Calculated properties

CaAgAsS4 (C2) by r²SCAN (remark: doubtful: the cells may differ in a second way, such as a distortion that only some of them made, so their differences needn't come from the stated change) → energy relative to the I-4 order with 100% unlike pairs -30.47 meV/atom